DFT results

crystal & symmetry & method & remark & result \\
\hline
B4 MgO & - & DFT-r2SCAN & - & unit-cell volume (Z = 2) 47.14 Å³ \\
Ag$_{3}$Sc$_{2}$Y$_{3}$ & Immm & DFT-r2SCAN & - & unit cell volume (Z = 2) 386.2 Å³; volume per atom 24.14 Å³ \\
CrScZnO$_{4}$ & Imma & r²SCAN+U & - & unit cell volume (28 atoms) 309.7 Å³; volume per atom 11.06 Å³ \\
CaLaIr & P3m1 & vdW-DF-C09 & - & unit cell volume (3 atoms) 90.78 Å³ \\
MgInTe2I & P2/m & PBE+D3(BJ) & - & cell volume V 166.1 Å³; number of formula units Z 1; volume per atom 33.22 Å³ \\
Al$_{2}$GaP$_{3}$ & Cc & r²SCANh & - & unit cell volume 489.1 Å³; number of atoms in the cell 24; volume per atom 20.38 Å³ \\
PdSrSb$_{3}$ & I4mm & AM05 & - & volume of the conventional unit cell 270.2 Å³; number of atoms in the cell 10; volume per atom 27.02 Å³ \\
Ni$_{9}$Ra$_{2}$B$_{6}$ & R$\bar{3}$c & DFT-r2SCAN & - & unit cell volume (hexagonal axes, Z = 6) 1266 Å³; volume per atom 12.41 Å³ \\
Se & Pmma & vdW-DF-cx & doubtful: it relaxed to a cell whose proportions differ from the given one's by over 8% & volume of the conventional unit cell (4 atoms) 88.47 Å³ \\
Cs2HfF6 & P-3m1 & DFT-PBEsol & - & unit cell volume (Z = 1) 173.5 Å³; volume per atom 19.28 Å³ \\
Nb$_{4}$Zr & C2/m & DFT-r2SCAN & - & volume of the conventional unit cell (10 atoms) 189.1 Å³; volume per atom 18.91 Å³ \\
In$_{3}$Se & C2/m & DFT-r2SCAN & - & unit-cell volume 213.5 Å³; number of atoms in the cell 8 \\
W$_{4}$RbCsS$_{12}$ & F$\bar{4}$3m & PET-OMAD-S (machine-learned potential) & - & unit cell volume 1921 Å³; number of atoms in the cell 72 \\
Ir$_{2}$Mg$_{3}$H$_{4}$ & Cmmm & DFT-PBEsol & - & unit cell volume (18 atoms) 193.0 Å³ \\
SnP$_{2}$Se$_{3}$S$_{3}$ & R3 & rev-vdW-DF2 & - & unit-cell volume (hexagonal axes, 27 atoms) 659.1 Å³ \\
SnAu$_{8}$Sb$_{6}$ & P$\bar{1}$ & DFT-r2SCAN & - & unit cell volume 365.1 Å³; number of formula units Z 1; volume per atom 24.34 Å³ \\
PtIrMnMg & F$\bar{4}$3m & MACE-MPA-0 (machine-learned potential) & not the ground state & volume of the conventional unit cell (Z = 4) 237.0 Å³; volume per atom 14.81 Å³ \\
PtTi$_{3}$C$_{2}$ & P6$_{3}$/mmc & DFT-r2SCAN & - & unit cell volume 145.6 Å³; number of atoms in the cell 12 \\
GaInAs$_{2}$ & Cmmm & r²SCAN-L & - & unit cell volume 435.8 Å³; number of formula units Z 4; volume per atom 27.24 Å³ \\
α-ThSi2-type LaSi2 & I41/amd & TPSS & - & unit-cell volume 257.4 Å³; number of atoms in the cell 12 \\
Mo$_{4}$Se$_{5}$Te$_{3}$ & Pm & SevenNet-0+D3(BJ) (machine-learned potential) & - & volume of the unit cell 264.2 Å³; number of atoms in the cell 12 \\
InYO$_{2}$ & R$\bar{3}$m & DFT-r2SCAN & - & volume of the unit cell (hexagonal axes) 430.3 Å³; number of atoms in the cell 24 \\
RhFe$_{2}$ & Fd$\bar{3}$m & PET-OMat-S (machine-learned potential) & - & unit-cell volume (24 atoms) 289.6 Å³ \\
Rb2Zn3O4 & C2/c & DFT-r2SCAN & - & unit cell volume (Z = 4) 555.5 Å³ \\